{"compound": "CuAlSe2", "space_group": "R3m", "method": "PBEsol", "unit cell volume (hexagonal axes, Z = 3) [Å³]": 257.4}
{"compound": "CoCu3", "space_group": "Cmmm", "method": "LDA", "unit cell volume [Å³]": 85.10, "number of atoms in the cell": 8}
{"compound": "TiWAu", "space_group": "P-3m1", "method": "PET-OMAD-S (machine-learned potential)", "unit cell volume (6 atoms) [Å³]": 95.59, "volume per atom [Å³]": 15.93}
{"compound": "BeAg2SiS4", "space_group": "I-4", "method": "r²SCAN+SOC", "unit cell volume [Å³]": 305.6, "number of formula units Z": 2}
{"compound": "SnPd2Te3Se3", "space_group": "P3m1", "method": "MACE-MPA-0 (machine-learned potential)", "unit cell volume [Å³]": 229.1, "number of atoms in the cell": 9, "volume per atom [Å³]": 25.45}
{"compound": "NaAg2BaTe4", "space_group": "I4mm", "method": "r²SCAN+rVV10", "unit cell volume (16 atoms) [Å³]": 464.6}
{"compound": "Bi2SbS3", "space_group": "P-3m1", "method": "PBE", "unit cell volume (Z = 1) [Å³]": 150.8}
{"compound": "NaBiW2O8", "space_group": "C2/m", "method": "HSE06", "unit cell volume [Å³]": 652.2, "number of atoms in the cell": 48}